Compound  Space group  Functional  Total spin moment [μB/formula unit]
rhombohedral Ca₂Cu₃SbO₆  R-3c  r²SCAN  0.00